{"formula": "Na2BeSiSe4", "sg": "Pc", "xc": "DFT (r2SCAN)", "ΔE_f [eV/atom]": -0.96}
{"formula": "Cd2SeS", "sg": "Pna2_1", "xc": "r²SCAN+rVV10", "ΔE_f [eV/atom]": -0.75}
{"formula": "Ti5In4Al", "sg": "P4/mmm", "xc": "MS1", "remark": "doubtful: it includes the strain energy of another functional's geometry", "ΔE_f [eV/atom]": -0.31}
{"formula": "MgY2Au", "sg": "P4/mmm", "xc": "DFT (r2SCAN)", "ΔE_f [eV/atom]": -0.53}